According to r2SCAN, Nb2V2W (space group Cmcm) has a unit-cell volume of 314.8 Å³, a number of formula units Z of 4 and a volume per atom of 15.74 Å³.
At the PBE level, trigonal SbBP2 (space group P3m1) shows a unit-cell volume (Z = 1) of 78.39 Å³.
According to PBEsol, rhombohedral Al2Au2Cd2Sr (space group R-3m) has a unit-cell volume (hexagonal axes) of 458.2 Å³, a number of formula units Z of 3 and a volume per atom of 21.82 Å³.
According to optB88-vdW, MgIr2Ga2 (space group P4/mbm) has a unit-cell volume of 154.7 Å³ and a number of formula units Z of 2.
According to r2SCAN, monoclinic ordered Ba2PCl0.5Br0.5 (space group P2/m) has a unit-cell volume (8 atoms) of 293.4 Å³ and a volume per atom of 36.67 Å³.
At the r2SCAN level, tetragonal Al4InIr5 (space group P4/mmm) shows a unit-cell volume of 141.1 Å³ and a number of formula units Z of 1.
According to LDA, NiAg (space group R-3m) has a unit-cell volume (hexagonal axes, Z = 3) of 78.60 Å³.
At the revPBE+D3 level, monoclinic potassium triborate (space group P21/c) shows a unit-cell volume (108 atoms) of 1326 Å³.
At the r2SCAN level, tetragonal CdLi8 (space group I4/mmm) shows a unit-cell volume (18 atoms) of 353.9 Å³.
According to PBE+U, tetragonal dimolybdenum nitride (space group I41/amd) has a unit-cell volume of 172.2 Å³ and a number of atoms in the cell of 12.
According to optPBE-vdW, MnAl (space group Pm-3m) has a unit-cell volume of 25.59 Å³ and a number of formula units Z of 1.
According to r2SCAN+U+rVV10, periclase (magnesia) has a unit-cell volume of 73.84 Å³ and a number of formula units Z of 4.
According to LDA, tetragonal ordered Cd0.25Zn0.5Hg0.25Se (space group I-4) has a unit-cell volume (16 atoms) of 397.3 Å³.
At the rev-vdW-DF2 level, SnPb7Se4Te4 (space group Pm) shows a unit-cell volume (Z = 1) of 505.5 Å³.
According to PET-OMAD-S (machine-learned potential), tetragonal Pd2SrAs2 (space group P4/nmm) has a unit-cell volume of 195.5 Å³ and a number of atoms in the cell of 10.
At the r2SCAN+U level, monoclinic strontium iron niobate (space group P21/c) shows a unit-cell volume of 250.6 Å³, a number of formula units Z of 2 and a volume per atom of 12.53 Å³.
At the B3LYP level, AlB2-type holmium diboride shows a unit-cell volume of 36.18 Å³, a number of atoms in the cell of 3 and a volume per atom of 12.06 Å³.
According to r2SCAN, orthorhombic Pt2ThBa (space group Pmmn) has a unit-cell volume (Z = 2) of 219.5 Å³ and a volume per atom of 27.44 Å³.
At the PBEsol level, orthorhombic PtNi5Co4 (space group Amm2) shows a unit-cell volume (20 atoms) of 218.6 Å³ and a volume per atom of 10.93 Å³.
According to PET-OMAD-S (machine-learned potential), beta-tantalum hemihydride (space group C222) has a unit-cell volume (Z = 2) of 76.00 Å³.
According to r2SCAN, Mn2N (space group P-31m) has a unit-cell volume of 89.59 Å³ and a number of formula units Z of 3.
At the PBE+U level, tetragonal MnAg2LiO3 (space group P42/mnm) shows a unit-cell volume (Z = 4) of 386.7 Å³.
According to SevenNet-0 (machine-learned potential), rhombohedral In2AgCu2Pd3 (space group R3m) has a unit-cell volume (hexagonal axes, 24 atoms) of 387.1 Å³ and a volume per atom of 16.13 Å³.
According to PBEsol, orthorhombic In5P2Sb3 (space group Imm2) has a unit-cell volume of 610.1 Å³ and a number of formula units Z of 2.
At the r2SCAN level, SrMg3Pt (space group P21/m) shows a unit-cell volume (Z = 2) of 247.0 Å³.
At the SevenNet-0 (machine-learned potential) level, orthorhombic lutetium orthotantalate (space group Pmn21) shows a unit-cell volume of 257.4 Å³, a number of formula units Z of 2 and a volume per atom of 21.45 Å³.
At the SevenNet-0 (machine-learned potential) level, RbGeBi (space group P63mc) shows a unit-cell volume of 233.9 Å³ and a number of formula units Z of 2.
At the r2SCAN level, tetragonal TiGaN (space group P4/mmm) shows a unit-cell volume (9 atoms) of 120.5 Å³ and a volume per atom of 13.39 Å³.
At the PBEsol level, monoclinic Ti5ZrN6 (space group C2/m) shows a unit-cell volume (24 atoms) of 234.0 Å³.
At the GFN1-xTB (tight binding) level, SnZr2WSe8 (space group P3m1) (remark: doubtful: it relaxed to a cell whose proportions differ from the given one's by over 8%) shows a unit-cell volume (Z = 1) of 261.6 Å³ and a volume per atom of 21.80 Å³.
According to SevenNet-l3i5 (machine-learned potential), orthorhombic In2PdNiZr4Zn2 (space group Amm2) (remark: doubtful: it relaxed to a cell whose proportions differ from the given one's by over 8%) has a unit-cell volume (Z = 2) of 383.0 Å³.
According to r2SCAN+U, rhombohedral MnCa2TeO6 (space group R-3) has a unit-cell volume (hexagonal axes) of 369.3 Å³, a number of formula units Z of 3 and a volume per atom of 12.31 Å³.